crystal & space group & theory & result & lab value \\
\hline
NaB3N & P-3m1 & HSE06 hybrid DFT & theoretical smallest direct gap 2.44 eV & - \\
K2NaGdF6 & No. 225 & r2SCAN meta-GGA & theoretical smallest direct gap 6.16 eV & - \\
AgMg2InS4 & Cmmm & HSE06 hybrid DFT & theoretical smallest direct gap 0.82 eV; calculated density 4.39 g/cm3; energy above the convex hull of competing phases 72 meV atom⁻¹ & - \\
bixbyite indium oxide & - & GW (G0W0 from r²SCAN) & theoretical smallest direct gap 2.86 eV; quasiparticle weight at the valence band maximum 0.76; Z_CBM 0.83; theoretical band gap including spin-orbit coupling 2.85 eV; theoretical direct band gap with SOC 2.85 eV & optical gap 3.75 eV (direct, undoped), band gap 2.8 eV (indirect) \\